First-principles data

Q: What does rSCAN give for Sr2Sc in I4/mmm, No. 139 (remark: without LO-TO splitting)?
A: The top zone-centre optical mode is 148 cm-1.

Task: estimate the DFT-PBEsol result for Fe3Ge in Pm-3m (+1.6% biaxial strain in the (001) plane) (remark: without LO-TO splitting).
Answer: top zone-centre optical mode 284 cm-1

Q: What does DFT-r2SCAN give for LaMg2VN4 in Pmn21 (remark: without LO-TO splitting)?
A: The top zone-centre optical mode is 836 cm-1.

Q: What does DFT-r2SCAN give for SrPt4Sn in F-43m, No. 216 (remark: without LO-TO splitting)?
A: The top zone-centre optical mode is 211 cm-1.

Task: estimate the rVV10 result for GaSb3Se4Te2 in R3m, No. 160 (-0.8% biaxial strain parallel to (0001)) (remark: without LO-TO splitting).
Answer: top zone-centre optical mode 188 cm-1

Q: What does r2SCAN+U give for barium iron niobate (Ba2FeNbO6) in Fm-3m, No. 225 (remark: without LO-TO splitting)?
A: The top zone-centre optical mode is 771 cm-1.

Q: What does DFT-HSE06 give for In2Ga3N5 in I-4m2 (at 2 GPa) (remark: without LO-TO splitting)?
A: The top zone-centre optical mode is 696 cm-1.

Task: estimate the PET-OMAD-S (machine-learned potential) result for Sc2Ni2Se7 in Fd-3m (remark: without LO-TO splitting).
Answer: top zone-centre optical mode 283 cm-1